Simulation summary

Compound  Symmetry  Theory  Remark  Result
FePS  P2₁/c, #14  MACE-MPA-0 (machine-learned potential)  -  cell volume V (12 atoms) 156.6 Å³
MgCd₂SSe₂  Imm2, #44  PBEsol  -  unit cell volume 314.4 Å³; number of formula units Z 2
GeV₃O₉  P-1, #2  r2SCAN+U  -  unit cell volume 352.0 Å³; number of atoms in the cell 26
Cs₂OsO₄  I-42d, #122  r2SCAN  -  cell volume 752.4 Å³; number of formula units Z 4
Cr3S4  R-3  r2SCAN  -  unit cell volume (hexagonal axes, 42 atoms) 676.3 Å³
Nb2WMoSi8  Cmm2  PET-OMAD-S (machine-learned potential)  -  cell volume 332.7 Å³; number of formula units Z 2; volume per atom 13.86 Å³
ordered W₀.₅Mo₀.₅Ni₂  C2/m, #12  PBEsol  -  cell volume V (12 atoms) 143.4 Å³
ordered Ba₀.₇₅Ca₀.₂₅S  P4/mmm, #123  HSE06  -  unit cell volume 245.8 Å³; number of atoms in the cell 8; volume per atom 30.73 Å³
Ti₁₁IrO₂₄  Pmmm, #47  r2SCAN+U  -  unit cell volume (Z = 1) 377.6 Å³; volume per atom 10.49 Å³
TbThSe2  R-3m  PBEsol  -  unit cell volume (hexagonal axes) 290.2 Å³; number of atoms in the cell 12
V₃Cr₅  Im-3m, #229  PBEsol  -  unit cell volume 187.2 Å³; number of formula units Z 2
Ra₂YTaO₆  Fm-3m, #225  r2SCAN  -  unit cell volume 622.4 Å³; number of formula units Z 4
Ge₃Ga₃Sb₃Se₂S  P31m, #157  LDA  doubtful: it relaxed to a cell whose proportions differ from the given one's by over 8%  unit-cell volume 302.6 Å³; number of formula units Z 1
ordered InP₀.₂As₀.₈  Imm2, #44  PET-MAD-S 1.6 (machine-learned potential)  -  unit cell volume 557.1 Å³; number of atoms in the cell 20
Pd₆Ag₅Ga  Immm, #71  r2SCAN  -  unit-cell volume (24 atoms) 379.4 Å³
Rb₂LiRhF₆  Fm-3m, #225  HSE06  -  unit-cell volume (Z = 4) 569.5 Å³; volume per atom 14.24 Å³